DFT results

* TiNi4Pt (space group F-43m): DFT-r2SCAN mean Bader basin volume V_Bader of Ti 9.3 Å3, mean Bader basin volume V_Bader of Ni 10.9 Å3, mean Bader basin volume V_Bader of Pt 18.7 Å3
* Sr2ZnAl (space group P21/m): DFT-r2SCAN mean Bader basin volume V_Bader of Sr 24.6 Å3, mean Bader basin volume V_Bader of Zn 40.8 Å3, mean Bader basin volume V_Bader of Al 39.5 Å3
* Ba2LaMg9 (space group R-3m): DFT-r2SCAN mean Bader basin volume V_Bader of Ba 33.0 Å3, mean Bader basin volume V_Bader of La 32.9 Å3, mean Bader basin volume V_Bader of Mg 29.1 Å3
* Pd6Sb2As (space group P-62m): DFT-r2SCAN mean Bader basin volume V_Bader of Pd 16.6 Å3, mean Bader basin volume V_Bader of Sb 17.9 Å3, mean Bader basin volume V_Bader of As 15.0 Å3